Simulation summary

* CeNiC2 (Amm2): vdW-DF-cx unit-cell volume (Z = 2) 101.4 Å³
* orthorhombic LaLuSe₃ (Cmcm): r2SCAN+rVV10 unit cell volume 527.4 Å³, number of formula units Z 4